Computed values

Nb2V2W (Cmcm) by DFT-r2SCAN => energy above hull 83 meV/atom, cohesive energy 6.03 eV/atom, states at Fermi level 0.99 per eV per atom, unenhanced Sommerfeld coefficient 11.65 mJ/(mol K²), density 9.95 g/cm³, formation energy with spin-orbit coupling 0.010 eV/atom